Computed values

| Crystal | Space group | Functional | Result |
|---|---|---|---|
| orthorhombic InZr5 | Cmmm, no. 65 | DFT-HSE06 | conventional cell volume 273.2 Å³; number of formula units Z 2 |
| rhombohedral Ag4Au | R-3m, no. 166 | DFT-PBEsol | conventional cell volume (hexagonal axes) 250.5 Å³; number of atoms in the cell 15 |
| monoclinic hafnium trisulfide | P21/m, no. 11 | rev-vdW-DF2 | conventional cell volume (Z = 2) 163.3 Å³ |
| Sr6Ti4IrNbV12O48 | P-1 | DFT-r2SCAN | conventional cell volume (Z = 1) 1033 Å³; volume per atom 14.35 Å³ |
| Sr2WO4S | P4/mbm | DFT-r2SCAN | conventional cell volume (16 atoms) 259.8 Å³ |
| ZnRhF6 | R-3 | DFT-PBEsol | conventional cell volume (hexagonal axes) 293.1 Å³; number of formula units Z 3 |
| NaAg2SbO4 | P4122 | DFT-r2SCAN | conventional cell volume (Z = 4) 433.9 Å³ |
| NaCl-type magnesium selenide | - | LAK | conventional cell volume 166.0 Å³; number of atoms in the cell 8 |
| La2RuAlO6 | Fm-3m | DFT-r2SCAN | conventional cell volume (Z = 4) 463.2 Å³ |
| monoclinic Sn2TaHfS8 | P2/m, no. 10 | PBE+D3(BJ) | conventional cell volume 262.1 Å³; number of atoms in the cell 12 |
| tetragonal Pd4Fe | I4/m, no. 87 | DFT-r2SCAN | conventional cell volume (Z = 2) 145.2 Å³ |
| BaReN3 | C2/c | DFT-r2SCAN | conventional cell volume (40 atoms) 754.0 Å³ |